Computed values

Crystal, Space group, Method, ab-plane effective electron mass [m_e], Electron effective mass along [001] [m_e]
rhombohedral CsTlB₂H₈, R-3m, r²SCAN, 0.99, 1.9
PbTmInBr6, P-31c, r²SCAN+rVV10, 0.90, 1.6